DFT-LDA predicts that Sc2InN3 (I4/mmm, #139) (+1.5% biaxial strain in the (001) plane, other dimensions held) (remark: doubtful) has a hole effective mass mh* harmonically averaged over directions of 0.371 m_e.

GLLB-SC predicts that CdZnSn2O6 (R3) (-2.4% biaxial strain in the (0001) plane) (remark: doubtful) has a hole effective mass mh* harmonically averaged over directions of 2.046 m_e.

r2SCAN meta-GGA predicts that antifluorite Li2Te has a hole effective mass mh* harmonically averaged over directions of 0.500 m_e.

DFT (PBE) predicts that zinc-blende AlP (F-43m) has a hole effective mass mh* harmonically averaged over directions of 0.336 m_e.